DFT results

- lanthanum aluminum germanide (P-6m2): HISS unit-cell volume 69.97 Å³, number of atoms in the cell 3, volume per atom 23.32 Å³
- SrAg8Al4 (I4/mmm): r2SCAN meta-GGA volume of the conventional unit cell (Z = 2) 472.7 Å³
- Sn2GeSiO8 (C2): SevenNet-0 (machine-learned potential) unit cell volume 423.7 Å³, number of atoms in the cell 24
- DyFeNiSi2 (I-4m2): r2SCAN meta-GGA unit cell volume 149.8 Å³, number of formula units Z 2